Computed values

NaCu(IO3)3 [P-1] was studied in r2SCAN shifted to the HSE06 gap, where its refractive index at long wavelengths equals 1.89, its electronic permittivity equals 3.58, its refractive index at 589 nm equals 1.93, its birefringence at long wavelengths equals 0.091, its birefringence at 589 nm equals 0.097 and its Abbe number equals 36.
C10H6Cl6CuN2 [C2/c] was studied in r2SCAN+rVV10 shifted to the HSE06 gap, where its refractive index at long wavelengths equals 1.78, its electronic permittivity equals 3.15, its refractive index at 589 nm equals 1.82, its birefringence at long wavelengths equals 0.164, its birefringence at 589 nm equals 0.166 and its Abbe number equals 24.